DFT results

According to SevenNet-l3i5 (machine-learned potential), In3Ga2N5 (C2/m) has a cell volume (20 atoms) of 235.9 Å³.
According to DFT (PBEsol), B2 AlCo (Pm-3m) has a unit cell volume of 22.49 Å³ and a number of formula units Z of 1.